First-principles data

Q: What does r²SCAN+rVV10 give for K2CuP (Cmcm)?
A: The formation energy per atom is -0.43 eV per atom.

Q: What does r²SCAN+rVV10 give for Tl₂PdF₆ (Fm3̄m)?
A: The formation energy per atom is -1.81 eV per atom.

Q: What does r²SCAN+U give for Dy₃CoO₆ (Cmc2₁)?
A: The formation energy per atom is -3.29 eV per atom.

Task: estimate the r²SCAN result for NiCo₂S₄ (P4₁22).
Answer: formation energy per atom -0.50 eV per atom

Task: estimate the r²SCAN result for Mg6GeN2Se (Fm-3m).
Answer: formation energy per atom -0.82 eV per atom

Task: estimate the r²SCAN+rVV10 result for B₂H₆ (P2₁/c).
Answer: formation energy per atom -0.04 eV per atom

Q: What does r²SCAN give for InAlSe2 (Cm)?
A: The formation energy per atom is -0.79 eV per atom.

Task: estimate the OFR2 result for TiRuAu2 (P4/mmm).
Answer: formation energy per atom -0.28 eV per atom

Task: estimate the r²SCAN0 result for Tl₂Cu₂SnS₄ (Ibam).
Answer: formation energy per atom -0.49 eV per atom

Q: What does r²SCAN give for AmTaO₂N (Ama2)?
A: The formation energy per atom is -2.57 eV per atom.

Q: What does r²SCAN+rVV10 give for RbThSe₂Cl (P2₁/m)?
A: The formation energy per atom is -2.07 eV per atom.

Task: estimate the r²SCAN+U result for Na₃FeIn₂O₆ (C2/m).
Answer: formation energy per atom -1.88 eV per atom

Task: estimate the r²SCAN result for Pt4AuZn3 (I4/mmm).
Answer: formation energy per atom -0.46 eV per atom

Q: What does r²SCAN give for Ti₃Au₂ (I4/mmm)?
A: The formation energy per atom is -0.38 eV per atom.

Task: estimate the GGA-PBEsol result for Al3As2Sb (P3m1).
Answer: formation energy per atom -0.30 eV per atom

Task: estimate the r²SCAN result for Y8CoZn2 (Cm).
Answer: formation energy per atom -0.06 eV per atom

Q: What does r²SCAN give for Sr₂Ir₄InSn₃ (P4̄m2)?
A: The formation energy per atom is -0.51 eV per atom.

Q: What does HSE06+D3(BJ) give for AgNCO (Cmcm)?
A: The formation energy per atom is 0.46 eV per atom.

Q: What does MACE-MPA-0 (machine-learned potential) give for NiAu₂Ag (Cm)?
A: The formation energy per atom is 0.11 eV per atom.

Q: What does r²SCAN give for Ta₃Co₈Al (P3m1)?
A: The formation energy per atom is -0.14 eV per atom.

Task: estimate the r²SCAN+U result for NiTaO(PO₄)₂ (Pnma).
Answer: formation energy per atom -2.33 eV per atom

Q: What does r²SCAN+U give for AlCr12Rh7O48 (R3)?
A: The formation energy per atom is -1.52 eV per atom.

Task: estimate the DFT-LDA result for PdSiS (Pca2₁) (remark: doubtful: it includes the strain energy of another functional's geometry).
Answer: formation energy per atom -0.67 eV per atom

Task: estimate the vdW-DF2 result for Ge3SnC6 (R3m).
Answer: formation energy per atom 0.85 eV per atom